LaBiO2Se (I4mm), on the lattice of LaBiO2Te by HSE → calculated smallest direct gap 1.752 eV
monoclinic Cs2SrZn2S4 (C2/m), (110) face, 11.8-Å-thick slab by HISS → calculated smallest direct gap 3.950 eV
Be2SSe (P-4m2), at 1.5 GPa by HSE → calculated smallest direct gap 3.589 eV
tetragonal NaInSe2 (I-42d), at the lattice parameters of NaGaSe2 by MS-B86bl → calculated smallest direct gap 2.088 eV
SnSiO3 (R-3), on the lattice of ZnSiO3 by GGA-PBEsol (remark: doubtful: a control may not isolate what it is meant to, or may not be quite as described) → calculated smallest direct gap 0.931 eV
tetragonal Ba4CaTe5 (I4/mmm), (110) biaxial strain, ε = +0.8% by r²SCAN → calculated smallest direct gap 1.949 eV
3R-WS2, shear strain of +3% between the [1-100] and [11-20] directions by r2SCAN+D3(BJ) → calculated smallest direct gap 1.963 eV; vs measured: unstrained WS2 (3R, R3m): smallest direct gap 2.06 eV (77 K, A exciton transition energy, exciton binding not added)
tetragonal CuGa2AsS2 (I-4m2), uniaxially strained by -1% along [100] by TM → calculated smallest direct gap 0.183 eV